Calculated properties

crystal, space group, functional, result
TiMnCo4, F-43m, MACE-MPA-0 (machine-learned potential), unit-cell volume 295.1 Å³; number of formula units Z 4
Fr2NaGaF6, Fm-3m, r2SCAN, unit-cell volume (40 atoms) 689.2 Å³
Fe2CoMn, P4/mmm, PBEsol, unit-cell volume 39.79 Å³; number of formula units Z 1
CrV2ZnN, P4/mmm, PBEsol, unit-cell volume (Z = 1) 56.85 Å³
ScAl3N4, Cm, r2SCAN, unit-cell volume (16 atoms) 181.6 Å³
C4H4O2, P21, r²SCAN+rVV10, unit-cell volume (Z = 2) 191.4 Å³
ordered MnHf0.5Ti0.5O3, R3, PBEsol, unit-cell volume (hexagonal axes) 334.4 Å³; number of atoms in the cell 30
La3CuGa2, P4/mmm, SOGGA, unit-cell volume 146.0 Å³; number of formula units Z 1; volume per atom 24.33 Å³
Rh2GaAl, Pmma, r2SCAN, unit-cell volume 106.9 Å³; number of formula units Z 2; volume per atom 13.36 Å³
C15 TaV2, Fd-3m, OFR2, unit-cell volume 353.3 Å³; number of formula units Z 8
SiGe, Cm, PET-OMat-S (machine-learned potential), unit-cell volume 526.9 Å³; number of atoms in the cell 24; volume per atom 21.95 Å³
Ti2MnFePd2Al2, P-4m2, MACE-MPA-0 (machine-learned potential), unit-cell volume (Z = 1) 110.7 Å³
Fe5Si7, I4mm, PBEsol, unit-cell volume 296.6 Å³; number of atoms in the cell 24
Mn6Sn2CN, C2/m, SevenNet-l3i5 (machine-learned potential), unit-cell volume 246.4 Å³; number of formula units Z 2
nickel monoaluminide, Cmcm, r2SCAN, unit-cell volume (8 atoms) 97.80 Å³
TiNiSi3, Cmmm, HSE06, unit-cell volume 279.3 Å³; number of atoms in the cell 20
NbAl2C3, P2_1/c, r²SCAN+rVV10, unit-cell volume (Z = 4) 280.1 Å³
CuAg2SbTe4, Cmmm, HSE12, unit-cell volume (16 atoms) 399.4 Å³
ordered InGa0.5Al0.5NP, Pm, PBEsol, unit-cell volume (16 atoms) 282.9 Å³
Ba2TiTaO6, P4/mmm, PBEsol, unit-cell volume 130.9 Å³; number of atoms in the cell 10; volume per atom 13.09 Å³
CaSnF6, R-3, r²SCAN+rVV10, unit-cell volume (hexagonal axes) 359.5 Å³; number of formula units Z 3
ZnThSnBr8, P222, optB86b-vdW, unit-cell volume 334.5 Å³; number of formula units Z 1
Ga5N3As2, C2, PBEsol, unit-cell volume 301.5 Å³; number of formula units Z 2; volume per atom 15.08 Å³
PdAu4Sn, C2/m, HSE06, unit-cell volume 213.6 Å³; number of formula units Z 2; volume per atom 17.80 Å³